Calculated properties

* half-Heusler BiCuMg, holes: r2SCAN + SOC (remark: The undoped crystal's own electrons and holes change the coefficient by 10 μV/K or more up to 10²¹ per cm³ at 300 K, up to 10²¹ at 600 K and up to 10²¹ at 900 K, and the second set's often at heavier doping and lower temperature too. Those values, of which some even have their sign reversed, hang on the overlap, and on giving electrons and holes the same relaxation time. r2SCAN can close a real gap. HSE06 gives these bands no gap) Seebeck coefficient at 300 K (doping 1e+18 per cm³) -3 μV/K, Seebeck coefficient at 300 K (doping 1e+19 per cm³) -3 μV/K, Seebeck coefficient at 300 K (doping 1e+20 per cm³) -3 μV/K, Seebeck coefficient at 300 K (doping 1e+21 per cm³) 0 μV/K